DFT results

Compound; Space group; System; Theory; Remark; Formation energy with the Fermi level at midgap [eV]
C2H4K2N2O5; P21/c; N vacancy, site 4e at 0.26 0.51 0.52, in equilibrium with the phases into which the crystal would decompose; r2SCAN+rVV10 with HSE06 band edges; -; 0.14
β-Ga2O3; C2/m; As on O's site, site 4i at 0.5 0 0.76, in the growth that favours it most; r2SCAN with HSE06 band edges; further charges may be stable; 3.17
AgZn2AlS4; I-42m; Yb at the Ag position (YbAg), in the growth that favours it most; r2SCAN with HSE06 band edges; -; 1.30
Ba(N3)2; P21/m; S at the N position (SN), site 2e at 0.78 0.25 0.58, in equilibrium with the phases into which the crystal would decompose; r2SCAN with HSE06 band edges; further charges may be stable; 3.59